* La6Ag5Au [Cmmm, no. 65]: DFT-r2SCAN DOS(E_F) (with SOC) 0.79 per eV per atom
* La3HgO [Pm-3m, no. 221]: DFT-r2SCAN bulk modulus B_0 71 GPa
* Li3TlTiS4 [P-43m, no. 215]: DFT-HSE06 calculated minimum direct band gap 3.60 eV, calculated band-gap energy (incl. SOC) 3.51 eV, calculated minimum direct band gap with spin-orbit coupling 3.51 eV
* I4/mcm Ta2Ni(110) on P4bm Ba2TiSi2O8(100): r2SCAN+rVV10 with HSE06 band edges (remark: this method failed a lab check: a barrier's change between two metals on one substrate) electron Schottky barrier 1.04 eV, hole Schottky barrier 4.82 eV
* C7H6ClNO5 [P2_1, no. 4]: r2SCAN+rVV10 electron effective mass 5.10 m0
* NbMnNiIr [Pmmm]: DFT-r2SCAN Nb 4d orbital occupancy per atom 4.3, centroid of the occupied Nb 4d PDOS (E_F = 0) -3.28 eV, Mn 3d orbital occupancy per atom 5.7, centroid of the occupied Mn 3d PDOS (E_F = 0) -2.68 eV, Ni 3d orbital occupancy per atom 8.8, centroid of the occupied Ni 3d PDOS (E_F = 0) -2.11 eV
* BaMg6Ag4 [P-6m2, no. 187], strained +6.75% in shear between [11-20] and [0001]: DFT-r2SCAN average nearest-neighbor distance ⟨d_NN⟩ 2.862 Å, shortest Ag–neighbor distance in the first coordination shell 2.737 Å, longest Ag bond length in the first coordination shell 2.982 Å
* AlGaS2 [Cm, no. 8]: PET-OMAD-S+D3(BJ) (machine-learned potential) volume per atom 20.3 Å³ per atom
* Mn2Pd2PtCu2 [C2/m]: DFT-r2SCAN volume per atom 13.9 Å³ per atom
* SnB2O3F2 [P31m]: DFT-r2SCAN static dielectric constant ε_0 10.8
* Cu3BrF4 [C2/c, no. 15]: DFT-r2SCAN net magnetization 0.25 μB/atom
* MgRu2Sn [Fm-3m, no. 225]: DFT-r2SCAN unscreened free-electron (Drude) plasma energy 6.52 eV, lowest volume plasmon energy E_p 17.94 eV, solar absorptance α_s (opaque) 40 %, luminous transmittance of a 10 nm thick film 35 %, average interband ε₂ between 800 and 2500 nm 4.9
* Hf2Pt12AlGa [I4/mmm, no. 139]: DFT-PBEsol electronic density of states near the Fermi level (within about 0.4 eV) 0.474 states/eV per atom, G_VRH 97.35 GPa, polycrystalline Young's modulus (Hill) 258.7 GPa, Γ-point frequency of the computational cell's topmost phonon branch 230.8 1/cm, formation energy referenced to the P4/mmm phases of HfPt6Ga and HfPt6Al 0.592 meV/atom, Voigt-Reuss-Hill Poisson ratio ν_VRH 0.329
* Mn2Pd(111) slab [Fd-3m, no. 227]: DFT-r2SCAN E_surf 0.90 J m⁻²
* Cs3TaSb8(20-1) slab [C2, no. 5]: DFT-r2SCAN E_surf 0.09 J m⁻²
* TiMoAl2 [Imm2, no. 44]: DFT-r2SCAN volume per atom 15.5 Å³ per atom